First-principles data

formula; symmetry; functional; result
La2GeI2; R-3m; r²SCAN+rVV10; "electron affinity of an isolated layer 4.45 eV; out-of-plane distance between a layer's outermost nuclei 7.49 Å; strain ε of the layer when freed from the bulk 0.0 %; interlayer spacing in the crystal 10.83 Å; minimum interatomic separation between neighbouring layers 4.23 Å"
GdI2Br; C2/m; r²SCAN+rVV10; "electron affinity of an isolated layer 4.18 eV; out-of-plane distance between a layer's outermost nuclei 3.58 Å; interlayer spacing in the crystal 6.91 Å; minimum interatomic separation between neighbouring layers 4.17 Å"
CoHfCl6; C2/c; r²SCAN+U+rVV10; "electron affinity of an isolated layer 4.70 eV; net magnetic moment of the monolayer 3 μB per formula unit; out-of-plane distance between a layer's outermost nuclei 2.85 Å; interlayer spacing in the crystal 5.86 Å; minimum interatomic separation between neighbouring layers 3.65 Å"